Simulation summary

## monoclinic KNaTeBr₄Cl₂ (space group C2)
hybrid DFT (HSE06) results
ΔEf: -1.1 eV per atom

## monoclinic MgCdGe₂Bi₂As₂ (space group C2)
DFT (r2SCAN) results
remark: doubtful: it includes the strain energy of another functional's geometry
ΔEf: -0.1 eV per atom

## monoclinic CsSbS₂ (space group P2₁/c)
BLYP results
remark: it relaxed far from the starting structure
ΔEf: -0.8 eV per atom

## orthorhombic Na₃AgO₂ (space group Ibam)
r2SCAN+D3(BJ) results
remark: doubtful: it includes the strain energy of another functional's geometry
ΔEf: -1.2 eV per atom

## Sr2CuGa (space group R3m)
DFT (LDA) results
remark: doubtful: it includes the strain energy of another functional's geometry
ΔEf: -0.2 eV per atom

## orthorhombic nickel germanate (Ni₂GeO₄) (space group Pnma)
r2SCAN+U results
ΔEf: -1.5 eV per atom

## trigonal PtAu₂Sb₆ (space group P3̄1m)
r2SCAN+rVV10 results
ΔEf: -0.1 eV per atom

## tetragonal caesium tantalate (CsTaO₃) (space group P4mm)
DFT (r2SCAN) results
ΔEf: -2.8 eV per atom

## SiGe5 (space group Imm2)
DFT-PBEsol results
ΔEf: 0.0 eV per atom

## rhombohedral RbTl₂LaI₆ (space group R3)
r2SCAN+rVV10 results
ΔEf: -1.3 eV per atom

## trigonal Ir₅Si₄ (space group P3̄m1)
DFT (r2SCAN) results
ΔEf: -0.5 eV per atom

## triclinic Cs₄PaO₅ (space group P1̄)
DFT (r2SCAN) results
ΔEf: -2.3 eV per atom

## monoclinic C₂H₆Br₂SSe (space group P2₁/c)
r2SCAN+rVV10 results
ΔEf: -0.2 eV per atom

## rhombohedral Sc₂In₂BN₅ (space group R3m)
PET-OMat-S (machine-learned potential) results
ΔEf: -0.3 eV per atom

## orthorhombic CaThC₃ (space group Cmcm)
DFT (r2SCAN) results
ΔEf: -0.2 eV per atom

## rhombohedral Al₅As₂Sb₃ (space group R3̄m)
MACE-MPA-0 (machine-learned potential) results
ΔEf: -0.1 eV per atom

## baryte (barium sulfate)
PET-OMATPES (a learned potential that was trained on r2SCAN), at its own relaxed structure and not DFT's results
ΔEf: -2.5 eV per atom
expt.: formation enthalpy = -1473.2 kJ/mol (298 K)

## rhombohedral Mg₂ZnTeO₆ (space group R3)
DFT (r2SCAN) results
ΔEf: -2.0 eV per atom

## PaRu3H (space group Pm-3m)
DFT (r2SCAN) results
ΔEf: -0.4 eV per atom

## tetragonal Cu₂Au₅Zn (space group I4/mmm)
DFT (r2SCAN) results
ΔEf: -0.1 eV per atom

## A15 Ti₃Ir
DFT-PBEsol results
ΔEf: -0.6 eV per atom

## orthorhombic Sr₃Au₄Ga₄ (space group Immm)
DFT (r2SCAN) results
ΔEf: -0.7 eV per atom

## CuNi5Mn2 (space group I4/mmm)
DFT-PBEsol results
ΔEf: -0.1 eV per atom

## trigonal MnIr₃Al₂ (space group P3̄m1)
PET-OMat-S (machine-learned potential) results
ΔEf: -0.7 eV per atom